Cr2Rh [Fd-3m] | GGA-PBEsol | mean atomic volume 12.0 Å³ per atom
TaZrCN [R3m] | optB88-vdW | mean atomic volume 11.7 Å³ per atom